Simulation summary

BaSc4Al5 in P4/mmm by r²SCAN -> Ba 5d contribution to N(E_F) in states per eV per Ba atom 0.69, Sc 3d contribution to N(E_F) in states per eV per Sc atom 0.64, Al 3p contribution to N(E_F) in states per eV per Al atom 0.27
tetragonal Y5IrTe4 in I4/mmm, No. 139 by r2SCAN+rVV10 -> Y 4d contribution to N(E_F) in states per eV per Y atom 0.75, Ir 5d contribution to N(E_F) in states per eV per Ir atom 0.30, Te 5s contribution to N(E_F) in states per eV per Te atom 0.005, Te 5p contribution to N(E_F) in states per eV per Te atom 0.085
rhombohedral Ti8C5O3 in R-3m, No. 166 by r²SCAN -> Ti 3d contribution to N(E_F) in states per eV per Ti atom 0.60, C 2p contribution to N(E_F) in states per eV per C atom 0.078, O 2p contribution to N(E_F) in states per eV per O atom 0.086
orthorhombic K2CuCrS4 in Fddd, No. 70 by r2SCAN+rVV10 -> Cu 3d contribution to N(E_F) in states per eV per Cu atom 0.22, Cr 3d contribution to N(E_F) in states per eV per Cr atom 1.61, S 3p contribution to N(E_F) in states per eV per S atom 0.40
orthorhombic Zr3CoC in Cmcm, No. 63 by r²SCAN -> Zr 4d contribution to N(E_F) in states per eV per Zr atom 0.70, Co 3d contribution to N(E_F) in states per eV per Co atom 0.58, C 2p contribution to N(E_F) in states per eV per C atom 0.15
rhombohedral Y3Co8Al in R3m, No. 160 by r²SCAN -> Y 4d contribution to N(E_F) in states per eV per Y atom 0.45, Co 3d contribution to N(E_F) in states per eV per Co atom 1.07, Al 3p contribution to N(E_F) in states per eV per Al atom 0.64
Y3Cu2Ga3 in Cmcm by r²SCAN -> Y 4d contribution to N(E_F) in states per eV per Y atom 0.68, Cu 3d contribution to N(E_F) in states per eV per Cu atom 0.11, Ga 4s contribution to N(E_F) in states per eV per Ga atom 0.024, Ga 4p contribution to N(E_F) in states per eV per Ga atom 0.52
monoclinic HfTi2Nb2 in P2_1/m, No. 11 by r²SCAN -> Hf 5d contribution to N(E_F) in states per eV per Hf atom 0.65, Ti 3d contribution to N(E_F) in states per eV per Ti atom 0.90, Nb 4d contribution to N(E_F) in states per eV per Nb atom 0.82
hexagonal Ni6BAs2 in P-62m, No. 189 by r²SCAN -> Ni 3d contribution to N(E_F) in states per eV per Ni atom 0.26, B 2p contribution to N(E_F) in states per eV per B atom 0.081, As 4s contribution to N(E_F) in states per eV per As atom 0.064, As 4p contribution to N(E_F) in states per eV per As atom 0.19
orthorhombic CoGe3 in Cmce, No. 64 by r²SCAN -> Co 3d contribution to N(E_F) in states per eV per Co atom 0.72, Ge 4s contribution to N(E_F) in states per eV per Ge atom 0.076, Ge 4p contribution to N(E_F) in states per eV per Ge atom 0.19
orthorhombic NiSnGe in Pnma, No. 62 by r²SCAN -> Ni 3d contribution to N(E_F) in states per eV per Ni atom 0.42, Sn 5s contribution to N(E_F) in states per eV per Sn atom 0.080, Sn 5p contribution to N(E_F) in states per eV per Sn atom 0.22, Ge 4s contribution to N(E_F) in states per eV per Ge atom 0.11, Ge 4p contribution to N(E_F) in states per eV per Ge atom 0.23
Sc5In2 in R-3m by r²SCAN -> Sc 3d contribution to N(E_F) in states per eV per Sc atom 0.91, In 5s contribution to N(E_F) in states per eV per In atom 0.013, In 5p contribution to N(E_F) in states per eV per In atom 0.33
tetragonal La2CuSb4 in P-4m2, No. 115 by r2SCAN+rVV10 -> La 5d contribution to N(E_F) in states per eV per La atom 0.24, La 4f contribution to N(E_F) in states per eV per La atom 0.082, Cu 3d contribution to N(E_F) in states per eV per Cu atom 0.13, Sb 5s contribution to N(E_F) in states per eV per Sb atom 0.024, Sb 5p contribution to N(E_F) in states per eV per Sb atom 0.37
tetragonal Y5AgAl2 in I4/mcm, No. 140 by r²SCAN -> Y 4d contribution to N(E_F) in states per eV per Y atom 0.90, Ag 4d contribution to N(E_F) in states per eV per Ag atom 0.030, Al 3p contribution to N(E_F) in states per eV per Al atom 0.26
orthorhombic HfCuGe in Pnma, No. 62 by r²SCAN -> Hf 5d contribution to N(E_F) in states per eV per Hf atom 0.83, Cu 3d contribution to N(E_F) in states per eV per Cu atom 0.11, Ge 4s contribution to N(E_F) in states per eV per Ge atom 0.010, Ge 4p contribution to N(E_F) in states per eV per Ge atom 0.12
FeCoRhIr in Pmmm by r²SCAN -> Fe 3d contribution to N(E_F) in states per eV per Fe atom 0.25, Co 3d contribution to N(E_F) in states per eV per Co atom 0.56, Rh 4d contribution to N(E_F) in states per eV per Rh atom 0.56, Ir 5d contribution to N(E_F) in states per eV per Ir atom 0.62
orthorhombic Sc2Au8Ga in Immm, No. 71 by r²SCAN -> Sc 3d contribution to N(E_F) in states per eV per Sc atom 0.54, Au 5d contribution to N(E_F) in states per eV per Au atom 0.053, Ga 4s contribution to N(E_F) in states per eV per Ga atom 0.083, Ga 4p contribution to N(E_F) in states per eV per Ga atom 0.24
tetragonal Mn2NiCuN in P4/mmm, No. 123 by r²SCAN -> Mn 3d contribution to N(E_F) in states per eV per Mn atom 0.38, Ni 3d contribution to N(E_F) in states per eV per Ni atom 0.40, Cu 3d contribution to N(E_F) in states per eV per Cu atom 0.079, N 2p contribution to N(E_F) in states per eV per N atom 0.092
hexagonal GdYPt4Sn2 in P-6m2, No. 187 by r²SCAN -> Gd 5d contribution to N(E_F) in states per eV per Gd atom 0.48, Gd 4f contribution to N(E_F) in states per eV per Gd atom 0.025, Y 4d contribution to N(E_F) in states per eV per Y atom 0.47, Pt 5d contribution to N(E_F) in states per eV per Pt atom 0.19, Sn 5s contribution to N(E_F) in states per eV per Sn atom 0.033, Sn 5p contribution to N(E_F) in states per eV per Sn atom 0.53
monoclinic KLiRu2O8 in C2/m, No. 12 by r²SCAN -> Ru 4d contribution to N(E_F) in states per eV per Ru atom 1.31, O 2p contribution to N(E_F) in states per eV per O atom 0.54
TiNiRuPt in Pmmm by r²SCAN -> Ti 3d contribution to N(E_F) in states per eV per Ti atom 0.44, Ni 3d contribution to N(E_F) in states per eV per Ni atom 0.79, Ru 4d contribution to N(E_F) in states per eV per Ru atom 1.37, Pt 5d contribution to N(E_F) in states per eV per Pt atom 0.46
tetragonal Mg5AgZn2 in I4/mcm, No. 140 by r²SCAN -> Ag 4d contribution to N(E_F) in states per eV per Ag atom 0.019, Zn 3d contribution to N(E_F) in states per eV per Zn atom 0.004
Na2Ag3Cd in R-3m by r²SCAN -> Ag 4d contribution to N(E_F) in states per eV per Ag atom 0.033, Cd 4d contribution to N(E_F) in states per eV per Cd atom 0.005
hexagonal La3Rh2CuIn3 in P-62m, No. 189 by r²SCAN -> La 5d contribution to N(E_F) in states per eV per La atom 0.67, La 4f contribution to N(E_F) in states per eV per La atom 0.099, Rh 4d contribution to N(E_F) in states per eV per Rh atom 0.39, Cu 3d contribution to N(E_F) in states per eV per Cu atom 0.099, In 5s contribution to N(E_F) in states per eV per In atom 0.036, In 5p contribution to N(E_F) in states per eV per In atom 0.65
tetragonal ZrPd7Ge2 in I4/mmm, No. 139 by r²SCAN -> Zr 4d contribution to N(E_F) in states per eV per Zr atom 0.27, Pd 4d contribution to N(E_F) in states per eV per Pd atom 0.12, Ge 4s contribution to N(E_F) in states per eV per Ge atom 0.048, Ge 4p contribution to N(E_F) in states per eV per Ge atom 0.30
cubic Ti3Zn2N in P4_132, No. 213 by r²SCAN -> Ti 3d contribution to N(E_F) in states per eV per Ti atom 1.26, Zn 3d contribution to N(E_F) in states per eV per Zn atom 0.027, N 2p contribution to N(E_F) in states per eV per N atom 0.050
AcSi7P10 in P1 by r²SCAN -> Ac 6d contribution to N(E_F) in states per eV per Ac atom 0.48, Ac 5f contribution to N(E_F) in states per eV per Ac atom 0.057, Si 3p contribution to N(E_F) in states per eV per Si atom 0.15, P 3p contribution to N(E_F) in states per eV per P atom 0.090
rhombohedral Nb4C3 in R3m, No. 160 by r²SCAN -> Nb 4d contribution to N(E_F) in states per eV per Nb atom 0.49, C 2p contribution to N(E_F) in states per eV per C atom 0.15
orthorhombic Zr2As2SeS in Imm2, No. 44 by r²SCAN -> Zr 4d contribution to N(E_F) in states per eV per Zr atom 0.26, As 4s contribution to N(E_F) in states per eV per As atom 0.004, As 4p contribution to N(E_F) in states per eV per As atom 0.14, Se 4p contribution to N(E_F) in states per eV per Se atom 0.062, S 3p contribution to N(E_F) in states per eV per S atom 0.056
monoclinic Mn5S8 in C2/m, No. 12 by r²SCAN -> Mn 3d contribution to N(E_F) in states per eV per Mn atom 0.38, S 3p contribution to N(E_F) in states per eV per S atom 0.32
LuZrGe4 in Amm2 by r²SCAN -> Lu 5d contribution to N(E_F) in states per eV per Lu atom 0.37, Lu 4f contribution to N(E_F) in states per eV per Lu atom 0.004, Zr 4d contribution to N(E_F) in states per eV per Zr atom 0.41, Ge 4s contribution to N(E_F) in states per eV per Ge atom 0.017, Ge 4p contribution to N(E_F) in states per eV per Ge atom 0.18
hexagonal Sb2Te in P-3m1 by r2SCAN+rVV10 -> Sb 5s contribution to N(E_F) in states per eV per Sb atom 0.003, Sb 5p contribution to N(E_F) in states per eV per Sb atom 0.050, Te 5s contribution to N(E_F) in states per eV per Te atom 0.004, Te 5p contribution to N(E_F) in states per eV per Te atom 0.034